Compound & Space group & Functional & Mean separation ⟨d⟩ between potassium and its 6 closest neighbors [Å] & Mean separation ⟨d⟩ between sodium and its 6 closest neighbors [Å] \\
\hline
CsKNaI3 & C2/m & r²SCAN & 3.500 & 3.381 \\